Simulation summary

Crystal; Space group; Functional; Result
Mo3Zn; Pm-3n; r2SCAN; "volume of the conventional unit cell 119.9 Å³; number of atoms in the cell 8"
FeCoSi; P63/mmc; PBEsol; "volume of the conventional unit cell 63.90 Å³; number of atoms in the cell 6; volume per atom 10.65 Å³"